Sc7Hf in Immm, orthorhombic / DFT-r2SCAN / net moment: 0.00 μB per atom
CeV2O6(IO3) in Pbcm, orthorhombic / DFT-r2SCAN / net moment: 0.00 μB per atom
TaMnGaC in P-6m2, hexagonal / DFT-PBEsol / net moment: 0.16 μB per atom
Cu3TiS4 in I-42m, tetragonal / DFT-r2SCAN / net moment: 0.11 μB per atom
SrGdAu2Ga2 in P-3m1, trigonal / DFT (LDA) / net moment: 1.18 μB per atom
Mg11HgAs8 in I4_1, tetragonal / r²SCAN+rVV10 / net moment: 0.00 μB per atom
Sr3IrO6 in Fm-3m, cubic / vdW-DF-C09 / net moment: 0.19 μB per atom
NaNdSe2 in R-3m, rhombohedral / DFT-HSE06 / net moment: 0.75 μB per atom